Computed values

| formula | symmetry | system | functional | remark | result |
|---|---|---|---|---|---|
| Ba2LaRuO6 | R-3, No. 148 | biaxial ε∥ = -0.75%, (0001) plane | PBEsol+DMFT | not the ground state | max. long-lived d moment (PM state) 2.382 Bohr magnetons; maximum short-time (τ = 0) d-shell moment 2.696 Bohr magnetons |
| BeZnSn2As4 | I-42m | - | MACE-MPA-0 (machine-learned potential) | - | lowest Γ-point phonon frequency excluding acoustic modes (imaginary reported as negative) 72.43 cm-1 |
| NaPuCO5 | P63/mmc, No. 194 | - | DFT (PBEsol) | - | electron band mass 4.72 m_e |
| Lu2NbPO8 | P-42m, No. 111 | - | mBEEF | doubtful | directional harmonic mean hole mass ⟨1/mh*⟩⁻¹ 2.549 m_e |
| ScAgSSe | R3m, No. 160 | - | LAK | doubtful: it includes the strain energy of another functional's geometry | formation energy from the elements -1.37 eV per atom |
| Pd3AuBi | P21/m, No. 11 | - | r2SCAN meta-GGA | - | density of states at the Fermi energy including spin-orbit interaction 0.44 per eV per atom |
| amorphous Ta2O5–TiO2–Nb2O5 (40.9 mol% Ta2O5, 54 mol% TiO2, 5.1 mol% Nb2O5) | - | - | r2SCAN+rVV10 | a learned potential made the glass | dens. 6.203 g/cm3; tensile modulus 95.351 GPa; mean cationic coordination number ⟨CN⟩ 5.607; average bond length 1.947 angstrom; formation energy -3.090 eV per atom |
| NiInO3 | Pnma, No. 62 | - | r2SCAN+U | - | ρλ product along the least favorable axis 48.7 ×10⁻¹⁶ Ω m²; transport spin polarization 100 % |
| Ba3AlO5 | I4/mcm, No. 140 | (001) surface, outermost layer Ba2O, subsurface 2 O and, on the other side, outermost layer 2 O, subsurface BaAl | r2SCAN meta-GGA | - | mean surface excess energy per unit area 1.11 J/m²; mean direction-averaged surface stress (tensile positive) 0.2 N/m |
| amorphous In2O3–SnO2–SiO2–GeO2 (29.9 mol% In2O3, 40.3 mol% SnO2, 22.1 mol% SiO2, 7.8 mol% GeO2) | - | - | r2SCAN+rVV10 | a learned potential made the glass; this method failed its lab check; its conductivities tend to be low | Allen-Feldman thermal conductivity at 600 K 0.744 W m⁻¹ K⁻¹ |
| Co4CuGa11 | P2/m, No. 10 | - | r2SCAN meta-GGA | - | elastic constant C44 84.5 GPa; elastic constant C55 59.0 GPa; elastic constant C66 76.1 GPa; elastic constant C15 3.2 GPa; elastic constant C25 13.1 GPa; elastic constant C35 11.2 GPa |
| Na3Sc3TeSe8 | R-3m, No. 166 | - | r2SCAN+rVV10 | - | formation energy from the elements -1.48 eV per atom |